According to r²SCAN+rVV10, Ba<sub>6</sub>I<sub>3</sub>PS<sub>2</sub> in C2/m, #12 has an elastic modulus c<sub>11</sub> of 57.8 GPa, an elastic modulus c<sub>12</sub> of 17.9 GPa, an elastic modulus c<sub>13</sub> of 26.9 GPa, an elastic modulus c<sub>22</sub> of 57.6 GPa, an elastic modulus c<sub>23</sub> of 26.8 GPa and an elastic modulus c<sub>33</sub> of 46.5 GPa.